| Compound | Symmetry | Functional | n-type pinning energy below the CBM [eV] | p-type dopability limit above the valence band edge [eV] |
|---|---|---|---|---|
| Ag3NSeO3 | R3c | the study of doping limits (r2SCAN, against HSE06's band edges) | 1.34 | 2.10 |